## Al3PAs2 in C2221
GFN1-xTB (tight binding) results
volume of the unit cell: 516.2 Å³
number of atoms in the cell: 24
volume per atom: 21.51 Å³

## rhombohedral Li6La2Al6Ti2O19 in R-3, #148
r2SCAN+U results
volume of the unit cell (hexagonal axes, 105 atoms): 1021 Å³

## tetragonal Ca2Rh5GaSi2 in P4/mbm, #127
DFT-r2SCAN results
volume of the unit cell (Z = 2): 315.0 Å³

## orthorhombic RhRu5 in Cmmm, #65
DFT-PBEsol results
volume of the unit cell (Z = 2): 160.6 Å³